Calculated properties

Within DFT-PBEsol, monoclinic barium strontium titanium selenide (BaSrTiSe4) in No. 11 is found to have a cell volume V of 407.1 Å³, a number of formula units Z of 2 and a volume per atom of 29.08 Å³.
Within DFT-r2SCAN, rhombohedral manganese nickel gallium silicide (Mn2Ni4GaSi) in No. 166 is found to have a volume of the conventional unit cell (hexagonal axes, Z = 3) of 279.8 Å³ and a volume per atom of 11.66 Å³.
hexagonal scandium sulfide (ScS) in No. 194 was studied in DFT (LDA), where its unit cell volume (4 atoms) equals 67.39 Å³.
trigonal Ga3PAsSb in No. 156 was studied in DFT-PBEsol, where its conventional cell volume (Z = 4) equals 568.5 Å³.
orthorhombic Mo-Co-Ni-Pt compound Mo2CoNiPt3 in No. 44 was studied in DFT-r2SCAN, where its unit cell volume equals 198.1 Å³ and its number of atoms in the cell equals 14.
trigonal hafnium vanadium telluride (HfV6Te8) in No. 164 was studied in r2SCAN+rVV10, where its volume of the conventional unit cell equals 362.7 Å³ and its number of formula units Z equals 1.
Within DFT-r2SCAN, trigonal strontium magnesium fluoride (SrMg2F6) in No. 162 is found to have a volume of the conventional unit cell (Z = 1) of 122.6 Å³ and a volume per atom of 13.62 Å³.
Within DFT-r2SCAN, hexagonal titanium niobium nitride (TiNbN2) in No. 187 is found to have a unit-cell volume (Z = 1) of 41.16 Å³ and a volume per atom of 10.29 Å³.